Calculated properties

Co3Si (I4/mcm) by r²SCAN → theoretical density 8.03 g/cc
Ba2HfSe4 (P42/ncm) by r²SCAN → theoretical density 5.83 g/cc, formation energy ΔEcp relative to the most competing phases 29 meV atom⁻¹, cohesive energy per atom 4.99 eV/atom
PbMnBr2I2 (C2/m) by r2SCAN+D3(BJ) → theoretical density 5.389 g/cc, ⟨dNN⟩ 2.832 Å, lattice parameter a 14.89 Å, cell parameter along the b axis 4.229 Å, lattice constant c 7.520 Å, angle between the a and c axes of the conventional cell 118.4 deg
CaAl2Si2 (P-3m1) by r²SCAN → theoretical density 2.38 g/cc, formation energy ΔEcp relative to the most competing phases -70 meV atom⁻¹, cohesive energy per atom 4.08 eV/atom, DOS(EF) 0.09 per eV per atom
Mg2HgF6 (P-31m) by r2SCAN+rVV10 → theoretical density 5.37 g/cc, formation energy ΔEcp relative to the most competing phases 43 meV atom⁻¹, cohesive energy per atom 4.16 eV/atom
KV3O7 (Pmmn) by r²SCAN → theoretical density 3.15 g/cc, formation energy ΔEcp relative to the most competing phases 33 meV atom⁻¹, cohesive energy per atom 5.73 eV/atom
HfBaTiOx glass (Hf:Ba:Ti = 70:18:12) by r2SCAN+rVV10 (remark: a learned potential made the glass) → mass per unit volume 7.84 g/cc
SrAg2GeS2Se2 (P21212) by HSE → theoretical density 5.049 g/cc, ⟨dNN⟩ 2.442 Å, lattice parameter a 6.923 Å, cell parameter along the b axis 7.216 Å, lattice constant c 7.874 Å
V8Fe (I4/mmm) by r²SCAN → theoretical density 6.61 g/cc
MnN2 (Pa-3) by r²SCAN → theoretical density 5.35 g/cc, formation energy ΔEcp relative to the most competing phases 208 meV atom⁻¹, cohesive energy per atom 4.46 eV/atom, DOS(EF) 0.03 per eV per atom
In12Se3S (R-3m) by r²SCAN → theoretical density 6.480 g/cc, ⟨dNN⟩ 2.935 Å, lattice parameter a 7.918 Å, lattice constant c 23.31 Å, average distance from Se to its 6 nearest neighbors 2.912 Å, average distance from S to its 6 nearest neighbors 2.855 Å
MnCoGa (I4mm) by r²SCAN → theoretical density 7.94 g/cc, formation energy ΔEcp relative to the most competing phases -6 meV atom⁻¹, cohesive energy per atom 3.85 eV/atom, DOS(EF) 0.17 per eV per atom